HfTa₂C (No. 65)
functional: GGA-PBEsol
lowest Γ-point phonon frequency excluding acoustic modes (imaginary reported as negative): 108.3 cm^-1

BaSr₂Te₃ (No. 71)
functional: r²SCAN+rVV10 shifted to the HSE06 gap
refractive index extrapolated to infinite wavelength: 2.33
clamped-ion dielectric permittivity ε(∞): 5.42
refractive index at 589 nm: 2.51
zero-frequency electronic birefringence Δn(0): 0.003
birefringence at 589 nm: 0.006
absorption threshold for vertical transitions at α = 1 μm⁻¹: 2.92 eV

α-germanium, indium–indium defect pair (In_Ge–In_Ge)
functional: HSE
remark: shallow levels aren't counted
highest thermodynamically stable charge state: 0 e
lowest stable q: -2 e

Cu2MnO4 (I41/amd)
functional: r²SCAN+U
effective mass of conduction electrons within the a–b plane: 1.0 m_0
effective electron mass in the c direction: 21 m_0

ZrTiS₂Se₂ (No. 10)
functional: r²SCAN+D3(BJ)
E_form: -1.55 eV/atom

AsS₂ (No. 4), at 600 K
functional: r²SCAN+rVV10
median heat-carrier MFP: 12 nm
median group velocity of heat-carrying phonons: 1.9 km s⁻¹
median heat-carrier lifetime: 6.1 ps

CaIrGeSi₂ (No. 107)
functional: r²SCAN
plasma frequency: 4.24 eV
Fermi velocity vF (rms): 5.98 ×10⁵ m/s
resistivity–mean free path product (ρλ): 17.2 ×10⁻¹⁶ Ω m²
min. plasma freq.: 4.04 eV
largest principal value of ωp: 4.62 eV
ρ × λ (best axis): 14.9 ×10⁻¹⁶ Ω m²

MgTa5Ru6 (Immm)
functional: r²SCAN
PDOS(EF) of tantalum 5d orbitals per eV per atom of Ta: 0.80
PDOS(EF) of ruthenium 4d orbitals per eV per atom of Ru: 0.81

gadolinium digermanate (No. 227)
functional: r²SCAN
formation energy relative to the convex hull: 10 meV per atom
cohesive energy: 6.02 eV/atom
crystallographic density Dx: 7.58 g/cc
observed: Gd2Ge2O7 (phase not stated): density = 6.7 g/cm³

YMg₄Ag₂ (No. 136)
functional: r²SCAN
Vzz at the Ag nucleus: -1.52 ×10²¹ V/m²
η of the EFG at Ag: 0.23

4H-stannic sulfide, +1.8% shear strain between [0001] and [1-100]
functional: GW (G0W0@r²SCAN)
theoretical minimum vertical band gap: 2.779 eV
observed: unstrained SnS2 (CdI2 type, P-3m1): smallest direct gap = 2.88 eV (single crystal, forbidden direct transitions, optical absorption)

CsCdP₃O₉ (No. 62), cadmium vacancy defect (Vac_Cd)
functional: r²SCAN with HSE06 band edges
remark: further charges may be stable
number of unpaired spins in charge state 0: 2
number of unpaired spins in charge state -1: 1
number of unpaired spins in charge state -2: 0.00

RbSr₂AtO₆ (No. 148)
functional: r²SCAN
theoretical minimum direct band gap: 2.18 eV
theoretical E_gap with SO coupling: 1.89 eV
theoretical SOC-corrected minimum direct gap: 2.22 eV

AgAuSe (C2/m)
functional: r²SCAN
imaginary part of the interband dielectric function at 0.5 eV: 5.1
imaginary part of the interband dielectric function at 0.75 eV: 3.3
imaginary part of the interband dielectric function at 1 eV: 1.5
imaginary part of the interband dielectric function at 1.25 eV: 1.1
imaginary part of the interband dielectric function at 1.5 eV: 2.0
imaginary part of the interband dielectric function at 2 eV: 6.4

TaSn₂ (No. 70)
functional: phonons alone in PBEsol, at 300 K
electron MFP at 300 K: 4.1 nm

B3 beryllium selenide, fluorine substituting for selenium (F_Se)
functional: DD-RSH-CAM
(0/+) donor level above the valence band: 3.18 eV
(0/+) donor level below the conduction band: 0.78 eV
(−/0) acceptor level above the valence band: 3.38 eV
(−/0) acceptor level below the conduction band: 0.58 eV

N-Nb2O5 (C2/m)
functional: r²SCAN
formation energy relative to the convex hull: 0.0 meV per atom
cohesive energy: 6.75 eV/atom
crystallographic density Dx: 4.46 g/cc
observed: Nb2O5 (phase not stated): cohesive energy = 6.85 eV per atom (atomization enthalpy at 298 K, from measured heats, thermochemical cycle), density = 4.6 g/cm³ (given as specific gravity)

BaCa₅Te₆ (No. 12), tellurium vacancy defect (Vac_Te), site 8j at 0.24 0.33 0.74
functional: r²SCAN+rVV10 with HSE06 band edges
remark: further charges may be stable
ZPL energy for hole capture by the +1 charge state: 1.19 eV
lattice reorganization energy λ (h⁺ capture, initial q = +1): 0.59 eV
average phonon energy ⟨ħω⟩ for hole trapping at a defect of charge +1: 19 meV
lower-bound Huang-Rhys factor for capture of a hole by the defect with charge +1: 31.7
ΔEb (classical, nonradiative hole capture, q = +1): 0.15 eV
luminescence band maximum for radiative capture of a hole by the defect with charge +1: 0.60 eV

MgZr₄C₂Bi (No. 187)
functional: r²SCAN
theoretical E_gap with SO coupling: 0.00 eV

CoAuSb₂ (No. 164)
functional: r²SCAN
absolute value of the nuclear quadrupole coupling constant of antimony: 139 MHz
highest-frequency Sb NQR line: 41.6 MHz

LiInW2O8 (C2/c)
functional: r²SCAN
largest principal value of the r2SCAN BTE lattice thermal conductivity tensor at 300 K: 5.41 W m-1 K-1

CuGa₂AsS₂ (No. 119), antisite sulfur on the arsenic sublattice (S_As), in the growth that favours it most
functional: r²SCAN with HSE06 band edges
ΔEf(q = +1) with the Fermi energy at the VBM: -0.35 eV
ΔEf(q = 0) with the Fermi energy at the VBM: 0.80 eV
ΔEf(q = -1) with the Fermi energy at the VBM: 2.41 eV

Ra₂Au (No. 58)
functional: r²SCAN
Re(ε) at 633 nm: -8.1
imaginary dielectric function ε2(633 nm): 14

Nd3WO6(BO3) (P63)
functional: r²SCAN
Vzz at the W nucleus: -26.9 ×10²¹ V/m²
η of the EFG at W: 0.00
Vzz at the B nucleus: 2.71 ×10²¹ V/m²
η of the EFG at B: 0.00
absolute value of the nuclear quadrupole coupling constant of boron: 2.66 MHz
highest-frequency B NQR line: 1.33 MHz